1. silver iron neptunium oxide Ag<sub>2</sub>FeNpO<sub>6</sub> [C2/m]: r²SCAN+U distance to the convex hull 52 meV/atom, calculated density 8.16 g/cm3, energy of formation including the spin-orbit interaction -1.730 eV/atom
2. Mg4IrPdSi2 [P-6m2]: r²SCAN shortest Ir–Si bond length 2.44 Å, shortest Pd–Si bond length 2.44 Å, d<sub>NN</sub>(Mg–Mg) 2.80 Å, shortest Mg–Pd bond length 2.84 Å
3. CaB<sub>2</sub>O<sub>4</sub>(101)/ZrCoBi(100) interface: r²SCAN+rVV10 work of separation W<sub>sep</sub> 0.829 J/m^2, shortest nearest-neighbour distance across the interface 1.95 Å, interfacial dipole energy -0.389 eV
4. Rb2Cr3As3 [Amm2]: r²SCAN calculated electronic band gap 0.00 eV [experimental value: Rb2Cr3As3 (P-6m2): band gap 0 eV (a metal, no gap)]
5. Cu<sub>5</sub>Au<sub>4</sub> intermetallic [I4/mmm]: r²SCAN interband imaginary permittivity ε″ at 0.5 eV 75, interband imaginary permittivity ε″ at 0.75 eV 27, interband imaginary permittivity ε″ at 1 eV 11, interband imaginary permittivity ε″ at 1.25 eV 5.3, interband imaginary permittivity ε″ at 1.5 eV 2.9, interband imaginary permittivity ε″ at 2 eV 8.1
6. BaAg2GeTe3Se [P1]: HSE06 calculated smallest valence-to-conduction band separation at the same k-point 0.21 eV, calculated E<sub>gap</sub> with SO coupling 0.26 eV, calculated min. direct gap (incl. SOC) 0.26 eV
7. scandium magnesium oxide Sc<sub>3</sub>MgO [Pmmm]: r²SCAN Drude plasma energy ħΩ_p 3.14 eV, rms band velocity at the Fermi level 3.30 ×10⁵ m/s, ρλ 17.9 ×10⁻¹⁶ Ω m², lowest free-carrier plasma energy 2.33 eV, max. plasma freq. 4.07 eV, product of bulk resistivity and mean free path (ρ<sub>0λ</sub>) along the optimal axis 11.5 ×10⁻¹⁶ Ω m²
8. Ho<sub>6</sub>Ni<sub>2</sub>Ga intermetallic [Immm]: r²SCAN avg. Bader vol. (Ho) 21.9 Å³, avg. Bader vol. (Ni) 23.9 Å³, avg. Bader vol. (Ga) 34.8 Å³